Q: What does r2SCAN with HSE06 band edges give for TaAl3 deposited on AlGaN2 (000-1) (remark: this method failed its lab check)?
A: The electron injection barrier is 0.89 eV and the hole injection barrier is 3.29 eV.

Task: estimate the r2SCAN result for Ti2Ta4Nb in P-1.
Answer: stiffness coefficient c24 -4.0 GPa, stiffness coefficient c25 -3.6 GPa, stiffness coefficient c26 0.5 GPa, stiffness coefficient c34 8.9 GPa, stiffness coefficient c35 2.0 GPa and stiffness coefficient c36 -1.5 GPa

Task: estimate the r2SCAN result for TlNbV2O8 in Pbcm.
Answer: magnetic moment per atom 0.00 μB/atom

Task: estimate the r2SCAN result for SrPd2Zn4 in P4_2/mnm.
Answer: real part of the dielectric function at 633 nm -6.5 and imaginary permittivity ε″ at 633 nm 16

Q: What does r2SCAN+rVV10 give for CuSb2F8 in C2/m?
A: The electron density-of-states effective mass is 16 m_e, the Nc at room temperature is 1.6e+21 cm^-3, the energy offset of the next same-spin conduction band is 2.97 eV, the effective mass of holes is 5.8 m_e, the mh* (DOS) is 14 m_e and the effective density of states for holes at room temperature is 1.3e+21 cm^-3.

Task: estimate the r2SCAN result for YNiIn6 in P4/mmm.
Answer: volume per atom 23.6 Å3/atom

Q: What does HSE06 give for Sc9Al3SO2 in P-3m1?
A: The C33 is 178.3 GPa, the C44 is 68.66 GPa, the Poisson's ratio νH in the Hill approximation is 0.239, the longitudinal sound velocity vl (polycrystalline) is 7.401 km/s, the aggregate shear-wave velocity VS is 4.332 km/s and the θD^el is 544.4 K.

Task: estimate the r2SCAN result for CuMgZn2Se4 in I-42m (remark: metallic, and in good metals electrons carry most of the heat).
Answer: Pugh's ratio B/G 3.95, speed of longitudinal sound waves 4.12 km/s, S-wave velocity VS 1.79 km/s, mean sound speed 2.03 km/s, characteristic Debye temperature Θ 212 K and amorphous limit of the lattice thermal conductivity 0.53 W/m·K

Task: estimate the r2SCAN result for Tl5Os2Br12 in P-1.
Answer: Curie–Weiss temperature 10 K

Task: estimate the r2SCAN+U result for Ba2CoPdO6 in C2/m.
Answer: average QTAIM charge of Ba 1.62 e, average QTAIM charge of Co 1.68 e, average QTAIM charge of Pd 1.48 e and average QTAIM charge of O -1.07 e

Task: estimate the r2SCAN result for Hf2Pd9Pt in P4/mmm.
Answer: D(EF) with spin-orbit interaction 0.54 per eV per atom

Task: estimate the r2SCAN result for a (10-11)-oriented surface of Ag2NiCr3Se8 in R-3m (Cr termination above Ag and, on the other side, Ag termination above 3 Se).
Answer: surface energy γ̄ (mean of top and bottom surfaces) 0.71 J m⁻² and mean surface stress (fxx + fyy)/2 (tension positive) 0.3 N/m

Q: What does r2SCAN give for VFeGaC in P-3m1?
A: The bulk modulus B0 is 183 GPa.

Q: What does r2SCAN give for a random substitutional alloy of ScNb0.65Ta0.35O4 in P2/c?
A: The formation energy per atom is -3.40 eV per atom.

Q: What does r2SCAN+rVV10 give for C2H8Co3O10S2 in P2_1/c?
A: The Pugh's ratio B/G is 1.75, the speed of longitudinal sound waves is 5.07 km/s, the S-wave velocity VS is 2.89 km/s, the mean sound speed is 3.21 km/s, the characteristic Debye temperature Θ is 457 K and the amorphous limit of the lattice thermal conductivity is 1.4 W/m·K.

Task: estimate the PBEsol, with independent particles result for CaW2B6 in Immm (gap: HSE06, wavelength: 365, period: 100, width: 30, height: 150).
Answer: refractive index n of the film at 365 nm 2.73 and Im(ñ) of the film at 365 nm 1.95

Q: What does r2SCAN + SOC give for p-type transport in ZrS2 in R-3m (remark: The undoped crystal's own electrons and holes change the coefficient by 10 μV/K or more up to 10¹⁸ per cm³ at 900 K, and the second set's often at heavier doping and lower temperature too. Those values hang on the gap, and on giving electrons and holes the same relaxation time. r2SCAN usually makes a gap too narrow. HSE06 gives these bands a gap of 1.62 eV)?
A: The thermopower at 900 K for a doping level of 1e+18 cm⁻³ is 590 μV/K, the thermopower at 900 K for a doping level of 1e+19 cm⁻³ is 509 μV/K, the thermopower at 900 K for a doping level of 1e+20 cm⁻³ is 313 μV/K and the thermopower at 900 K for a doping level of 1e+21 cm⁻³ is 135 μV/K.

Task: estimate the r2SCAN+D3(BJ)-ATM result for In3BO3 in P6_3/m (remark: doubtful: it includes the strain energy of another functional's geometry).
Answer: formation energy per atom -1.49 eV per atom

Task: estimate the r2SCAN result for La2Ni4AgSb3 in P-4m2.
Answer: 5d-projected electron count per La site in the occupied bands 2.3, barycentre of the filled part of the La 5d band referenced to the Fermi energy -2.57 eV, 4f-projected electron count per La site in the occupied bands 0.2, barycentre of the filled part of the La 4f band referenced to the Fermi energy -1.78 eV, 3d-projected electron count per Ni site in the occupied bands 9.0 and barycentre of the filled part of the Ni 3d band referenced to the Fermi energy -1.65 eV

Q: What does r2SCAN+rVV10 and r2SCAN give for B2S2O9 in C2?
A: The αe is 1.58, the polaron binding energy E_pol (electron) is 197 meV, the polaron-renormalized electron effective mass is 0.88 m_e, the hole–LO-phonon Fröhlich coupling αh is 3.83 and the effective LO phonon energy ħω_LO is 122 meV.

Q: What does DD-RSH-CAM give for W on Ta's site in HoTaO4 in C2/c (remark: 4f levels left out)?
A: The (1+/0) charge transition level above the VBM is 4.22 eV, the (1+/0) charge transition level below the CBM is 2.76 eV, the (0/1−) charge transition level above the VBM is 5.05 eV, the (0/1−) charge transition level below the CBM is 1.93 eV, the (1−/3−) charge transition level above the VBM is 6.44 eV and the (1−/3−) charge transition level below the CBM is 0.54 eV.

Q: What does r2SCAN+rVV10 give for La8As3PSe4 in R-3m?
A: The average QTAIM charge of La is 1.62 e, the average QTAIM charge of As is -1.78 e, the average QTAIM charge of P is -1.86 e and the average QTAIM charge of Se is -1.44 e.

Q: What does r2SCAN give for Yb2Ge2O7 in Fd-3m?
A: The μ0M is 0.20 T.

Q: What does r2SCAN+rVV10 give for Hg2GaTe3I in P2_1?
A: The volume per atom is 34.1 Å3/atom.